We ran r2SCAN on EuNi2Pt3 [P6/mmm] and found that its unit-cell volume is 100.1 Å³ and its number of formula units Z is 1.
When AlB2-type YB$_2$ is calculated with PBEsol, the unit-cell volume (3 atoms) is 35.48 Å³.
We ran r2SCAN on LaFeCo2 [C2/m] and found that its unit-cell volume is 147.1 Å³ and its number of atoms in the cell is 8.
We ran WC on TiTcPtAl [F$\bar{4}$3m] and found that its unit-cell volume is 228.0 Å³, its number of atoms in the cell is 16 and its volume per atom is 14.25 Å³.
We ran r2SCAN on half-Heusler DyPtSb and found that its unit-cell volume (Z = 4) is 286.3 Å³.
When Sr$_2$VS$_4$ [Pnn2] is calculated with r²SCAN+rVV10, the unit-cell volume is 711.2 Å³, the number of formula units Z is 4 and the volume per atom is 25.40 Å³.
We ran r2SCAN on CuBeP [P4/nmm] and found that its unit-cell volume (Z = 2) is 73.62 Å³.
When NbW$_3$S$_7$Se [P3m1] is calculated with r²SCAN+D3(BJ), the unit-cell volume is 222.5 Å³, the number of atoms in the cell is 12 and the volume per atom is 18.54 Å³.
When Y$_3$C$_2$ [Fddd] is calculated with r²SCAN+rVV10, the unit-cell volume is 1624 Å³, the number of formula units Z is 16 and the volume per atom is 20.30 Å³.
When Ta$_6$RhSb [P$\bar{4}$m2] is calculated with SevenNet-l3i5 (machine-learned potential), the unit-cell volume is 290.2 Å³ and the number of atoms in the cell is 16.
When K$_4$InBrCl$_4$ [Cm] is calculated with CHGNet 0.3.0 (machine-learned potential), the unit-cell volume (20 atoms) is 673.8 Å³ and the volume per atom is 33.69 Å³.
When In$_{14}$Ga$_{13}$Sn$_2$P$_{27}$ [Pm] is calculated with r²SCANh, the unit-cell volume (Z = 1) is 1303 Å³.
We ran r²SCAN+rVV10 on Na$_2$InAlS$_4$ [I$\bar{4}$] and found that its unit-cell volume (16 atoms) is 382.1 Å³ and its volume per atom is 23.88 Å³.
When Fe$_2$VO$_4$(AsO$_4$) [Pmmn] is calculated with r²SCAN+U, the unit-cell volume is 283.4 Å³ and the number of formula units Z is 2.
When MgCo$_3$Ge$_2$ [P6/mmm] is calculated with r2SCAN, the unit-cell volume is 82.80 Å³ and the number of formula units Z is 1.
When MnRuO3 [R3c] is calculated with PBE, the unit-cell volume (hexagonal axes, 30 atoms) is 310.1 Å³ and the volume per atom is 10.34 Å³.
We ran r²SCAN+rVV10 on Bi$_2$SnO$_4$ [P1] and found that its unit-cell volume is 1344 Å³, its number of atoms in the cell is 77 and its volume per atom is 17.46 Å³.
When YGa$_2$AlN$_4$ [P$\bar{4}$2m] is calculated with PET-OMat-S (machine-learned potential), the unit-cell volume (8 atoms) is 104.2 Å³ and the volume per atom is 13.02 Å³.
We ran LDA on Ba$_2$CuAl [R3m] and found that its unit-cell volume (hexagonal axes) is 417.6 Å³ and its number of atoms in the cell is 12.
When Cd$_4$SSe$_2$Te [I$\bar{4}$2m] is calculated with PBEsol, the unit-cell volume (16 atoms) is 459.0 Å³ and the volume per atom is 28.69 Å³.
We ran PBE on Mg10ZnPb [P-62m] and found that its unit-cell volume (12 atoms) is 271.4 Å³.
We ran SevenNet-l3i5 (machine-learned potential) on Ti4Cr [I4/m] and found that its unit-cell volume is 159.2 Å³ and its number of atoms in the cell is 10.
We ran LDA on In$_2$GaAlP$_4$ [P$\bar{4}$m2] and found that its unit-cell volume is 177.7 Å³, its number of formula units Z is 1 and its volume per atom is 22.21 Å³.
When Fr3RbCu4 [Pmmm] is calculated with r²SCAN+rVV10+SOC, the unit-cell volume is 298.6 Å³, the number of formula units Z is 1 and the volume per atom is 37.33 Å³.